formula & space group & functional & remark & total spin moment [μB/formula unit] \\
\hline
NiCsO$_2$ & C2/m, monoclinic & r2SCAN meta-GGA & the magnetic order is undecided & 0.00 \\